Task: estimate the PET-OMat-S (machine-learned potential) result for hexagonal SnMn2Si (P-6m2).
Answer: volume of the conventional unit cell 192.0 Å³ and number of formula units Z 3

Task: estimate the LDA result for rhombohedral AlInO3 (R32).
Answer: unit cell volume (hexagonal axes) 311.2 Å³ and number of atoms in the cell 30

Q: What does HSE03 give for orthorhombic CuLuSrSe3 (Cmcm)?
A: The unit-cell volume is 576.6 Å³, the number of atoms in the cell is 24 and the volume per atom is 24.03 Å³.

Task: estimate the HSE06+D3 result for P2O3F4 (Cmcm).
Answer: unit cell volume 550.4 Å³ and number of formula units Z 4

Q: What does PBEsol give for rhombohedral YBa2SbO6 (R-3)?
A: The cell volume V (hexagonal axes, 30 atoms) is 444.3 Å³.

Task: estimate the PBEsol result for trigonal Mg2SrS3 (P-3m1).
Answer: unit-cell volume (6 atoms) 121.4 Å³

Q: What does vdW-DF3-opt1 give for trigonal Ir2Cu (P-3m1)?
A: The cell volume V is 40.44 Å³ and the number of formula units Z is 1.

Q: What does SCAN+rVV10 give for rhombohedral Ti2NiFeO6 (R3)?
A: The unit cell volume (hexagonal axes) is 302.4 Å³, the number of atoms in the cell is 30 and the volume per atom is 10.08 Å³.